{"compound": "Al9NbTi2", "space_group": "#12", "method": "GGA-PBEsol", "unit cell volume [Å³]": 374.4, "number of formula units Z": 2}
{"compound": "cuspidine-type Ga2Nd4O9", "method": "r²SCAN", "unit cell volume [Å³]": 936.6, "number of formula units Z": 4}
{"compound": "HfCa6O8", "space_group": "#225", "method": "GGA-PBEsol", "unit cell volume (Z = 4) [Å³]": 850.9}
{"compound": "zinc tungsten oxide", "space_group": "#13", "method": "r2SCANh", "unit cell volume [Å³]": 130.7, "number of atoms in the cell": 12, "volume per atom [Å³]": 10.89}
{"compound": "AgSbTeSe", "space_group": "#156", "method": "r2SCAN+rVV10", "unit cell volume (Z = 1) [Å³]": 114.5}
{"compound": "Ho4Te3S4", "space_group": "#12", "method": "r2SCAN+rVV10", "unit cell volume (Z = 2) [Å³]": 591.1}
{"compound": "Hf2LiCl6", "space_group": "#162", "method": "AM05", "unit cell volume (Z = 1) [Å³]": 195.1}
{"compound": "Er3Hf6Mo4Ni", "space_group": "P63/mmc", "method": "GGA-PBE", "unit-cell volume [Å³]": 584.1, "number of atoms in the cell": 28, "volume per atom [Å³]": 20.86}
{"compound": "Y2TlTe6", "space_group": "#139", "method": "r2SCAN+rVV10", "unit cell volume (Z = 2) [Å³]": 567.5}
{"compound": "LiLaRhSi2", "space_group": "F222", "method": "MACE-MPA-0 (machine-learned potential)", "volume of the conventional unit cell [Å³]": 360.2, "number of formula units Z": 4}
{"compound": "Zn2EuCSe", "space_group": "#156", "method": "MACE-MPA-0 (machine-learned potential)", "volume of the unit cell [Å³]": 89.50, "number of atoms in the cell": 5, "volume per atom [Å³]": 17.90}
{"compound": "KMgBiI6", "space_group": "P312", "method": "GGA-PBEsol", "unit cell volume (9 atoms) [Å³]": 386.7, "volume per atom [Å³]": 42.97}
{"compound": "TaSi5C6", "space_group": "P3m1", "method": "PET-OMAD-S (machine-learned potential)", "volume of the conventional unit cell (Z = 1) [Å³]": 131.8}
{"compound": "SnPb2GeTe4", "space_group": "#1", "method": "HSE06", "unit cell volume [Å³]": 260.0, "number of formula units Z": 1}
{"compound": "pirquitasite (AZTS)", "space_group": "#82", "method": "HSE06", "cell volume [Å³]": 372.7, "number of atoms in the cell": 16}
{"compound": "Ag3Zr2", "space_group": "#139", "method": "EAM (force field)", "remark": "doubtful: it relaxed to a cell whose proportions differ from the given one's by over 8%", "unit cell volume (Z = 2) [Å³]": 198.0}
{"compound": "SnBa2O2S2", "space_group": "#11", "method": "r²SCAN", "unit-cell volume (Z = 2) [Å³]": 331.5}
{"compound": "Sr2ZrVO6", "space_group": "P4/mmm", "method": "GGA-PBE", "cell volume V (10 atoms) [Å³]": 130.4}
{"compound": "K2[B(OH)3](C2O4)", "space_group": "Pnma", "method": "r2SCAN+rVV10", "unit-cell volume [Å³]": 701.4, "number of atoms in the cell": 60}
{"compound": "SnNi3Mg2", "space_group": "#194", "method": "r²SCAN", "unit cell volume [Å³]": 178.2, "number of atoms in the cell": 12}
{"compound": "Mg2LiNaF6", "space_group": "#71", "method": "r²SCAN", "cell volume [Å³]": 425.2, "number of formula units Z": 4, "volume per atom [Å³]": 10.63}
{"compound": "RuCaSr", "space_group": "#12", "method": "r2SCAN+rVV10", "unit-cell volume [Å³]": 403.6, "number of formula units Z": 4, "volume per atom [Å³]": 33.63}
{"compound": "tellurobismuthite (dibismuth tritelluride)", "method": "r²SCAN", "unit cell volume (hexagonal axes) [Å³]": 552.3, "number of atoms in the cell": 15}
{"compound": "BiAgRbCl6", "space_group": "#5", "method": "r2SCAN+rVV10", "volume of the conventional unit cell [Å³]": 575.3, "number of formula units Z": 2}